Simulation summary

Crystal & Symmetry & Functional & Result \\
\hline
Ca2YMg5 & I4/mmm & DFT (r2SCAN) & smallest magnesium–magnesium separation d$_{min}$ 3.21 Å; closest Y–Mg contact distance 3.21 Å; closest Ca–Mg contact distance 3.37 Å \\
radium aluminum sulfide RaAl$_4$S$_7$ & Pmn2$_1$ & DFT (r2SCAN) & closest Al–S contact distance 2.21 Å; closest Ra–S contact distance 3.49 Å \\
intermetallic MgZr$_2$Au$_2$ & P4/mbm & DFT (r2SCAN) & closest Zr–Au contact distance 2.78 Å; closest Mg–Au contact distance 2.96 Å \\
TlPuGeS3 & P21/m & r2SCAN+rVV10 & closest Ge–S contact distance 2.34 Å; closest Pu–S contact distance 2.75 Å; closest Tl–S contact distance 3.04 Å \\
RbF2 & I4/mmm & DFT (r2SCAN) & smallest fluorine–fluorine separation d$_{min}$ 1.95 Å; closest Rb–F contact distance 2.85 Å \\
In$_2$Na$_2$S$_3$Te & C2 & r2SCAN+rVV10 & closest In–S contact distance 2.46 Å; closest Na–S contact distance 2.75 Å; closest In–Te contact distance 2.77 Å \\
potassium rhodium nitride K$_2$RhN$_2$ & P$\bar{3}$m1 & DFT (r2SCAN) & smallest nitrogen–nitrogen separation d$_{min}$ 1.22 Å; closest Rh–N contact distance 1.85 Å; closest K–N contact distance 3.00 Å \\
EuYbSi$_{4}$N$_{7}$ & P6$_{3}$mc & DFT (r2SCAN) & closest Si–N contact distance 1.70 Å; closest Yb–N contact distance 2.28 Å; closest Eu–N contact distance 2.87 Å \\
rubidium lithium zinc chloride RbLiZnCl$_4$ & P2$_1$/m & r2SCAN+rVV10 & closest Zn–Cl contact distance 2.22 Å; closest Li–Cl contact distance 2.34 Å; closest Rb–Cl contact distance 3.21 Å \\
Ag2Cu3F10 & P1 & r2SCAN+U & closest Cu–F contact distance 1.85 Å; closest Ag–F contact distance 2.05 Å \\
Pr2O2(CN2) & P-3m1 & DFT (r2SCAN) & closest C–N contact distance 1.23 Å; closest Pr–O contact distance 2.37 Å \\
C$_{28}$H$_{24}$N$_8$O$_{10}$Zn & P$\bar{1}$ & r2SCAN+rVV10 & closest O–H contact distance 0.97 Å; closest N–H contact distance 1.03 Å; closest C–H contact distance 1.08 Å; closest C–O contact distance 1.23 Å; closest C–N contact distance 1.33 Å; smallest carbon–carbon separation d$_{min}$ 1.37 Å \\
rubidium tantalum thallium arsenide Rb$_5$TaTl$_2$As$_4$ & Pnma & r2SCAN+rVV10 & closest Ta–As contact distance 2.46 Å; closest Tl–As contact distance 2.74 Å; closest Rb–As contact distance 3.35 Å; closest Rb–Tl contact distance 3.55 Å \\
strontium iridium phosphide Sr$_2$IrP & Amm2 & r2SCAN+rVV10 & closest Ir–P contact distance 2.32 Å; closest Sr–P contact distance 2.99 Å; closest Sr–Ir contact distance 3.00 Å \\
rubidium titanium oxide Rb$_4$TiO$_4$ & P$\bar{1}$ & DFT (r2SCAN) & closest Ti–O contact distance 1.83 Å; closest Rb–O contact distance 2.75 Å \\
GeI$_2$Pr$_2$ & P$\bar{3}$m1 & r2SCAN+rVV10 & closest Pr–Ge contact distance 3.02 Å; closest Pr–I contact distance 3.26 Å \\
intermetallic Au$_3$Zn$_2$Al$_2$ & C2/m & DFT (r2SCAN) & closest Au–Al contact distance 2.51 Å; closest Au–Zn contact distance 2.65 Å \\
NiMn2I6 & C2/m & r2SCAN+U+rVV10 & closest Ni–I contact distance 2.79 Å; closest Mn–I contact distance 2.89 Å \\
intermetallic Y$_2$Mg$_3$Au$_4$ & P$\bar{3}$m1 & DFT (r2SCAN) & smallest gold–gold separation d$_{min}$ 2.77 Å; closest Mg–Au contact distance 2.78 Å; closest Y–Au contact distance 2.95 Å \\
intermetallic La$_2$Ru$_2$In & C2/c & DFT (r2SCAN) & closest La–Ru contact distance 2.53 Å; closest Ru–In contact distance 2.78 Å \\
F$_2$Sr$_2$Te$_2$Zn & P$\bar{4}$m2 & DFT (r2SCAN) & closest Sr–F contact distance 2.51 Å; closest Zn–Te contact distance 2.66 Å \\
NbVP & P-62m & DFT (r2SCAN) & closest V–P contact distance 2.35 Å; closest Nb–P contact distance 2.60 Å \\
Al5C3N & P63/mmc & DFT (r2SCAN) & closest Al–C contact distance 1.92 Å; closest Al–N contact distance 1.92 Å \\
SrSnBr4 & C2/m & r2SCAN+rVV10 & closest Sn–Br contact distance 2.98 Å; closest Sr–Br contact distance 3.03 Å \\
potassium strontium uranium oxide K$_4$SrU$_3$O$_{12}$ & Im$\bar{3}$m & DFT (r2SCAN) & closest U–O contact distance 1.93 Å; closest Sr–O contact distance 2.42 Å; closest K–O contact distance 3.08 Å \\
potassium beryllium americium fluoride K$_2$Be$_2$AmF$_8$ & R$\bar{3}$m & DFT (r2SCAN) & closest Be–F contact distance 1.55 Å; closest Am–F contact distance 2.57 Å; closest K–F contact distance 2.60 Å \\
intermetallic Sr$_2$CuAu$_3$Sn$_4$ & P$\bar{4}$m2 & DFT (r2SCAN) & closest Au–Sn contact distance 2.69 Å; closest Cu–Sn contact distance 2.70 Å; closest Sr–Sn contact distance 3.53 Å \\
lanthanum palladium copper antimonide La$_2$Pd$_4$CuSb$_3$ & P$\bar{4}$m2 & DFT (r2SCAN) & closest Pd–Cu contact distance 2.58 Å; closest Pd–Sb contact distance 2.58 Å; closest La–Sb contact distance 3.43 Å \\
YAg8Ga4 & I4/mmm & DFT (r2SCAN) & smallest gallium–gallium separation d$_{min}$ 2.65 Å; closest Ag–Ga contact distance 2.69 Å; closest Y–Ag contact distance 3.23 Å \\
titanium tantalum carbide Ti$_3$TaC & C2/m & DFT (r2SCAN) & closest Ti–C contact distance 2.08 Å; closest Ti–Ta contact distance 2.83 Å \\
MgO$_6$PtTe & P$\bar{3}$1c & DFT (r2SCAN) & closest Te–O contact distance 1.94 Å; closest Pt–O contact distance 2.01 Å; closest Mg–O contact distance 2.15 Å \\
kieserite-type ZnSeO$_4$·H$_2$O & - & DFT (r2SCAN) & closest H–O contact distance 0.99 Å; closest Se–O contact distance 1.64 Å; closest Zn–O contact distance 2.04 Å \\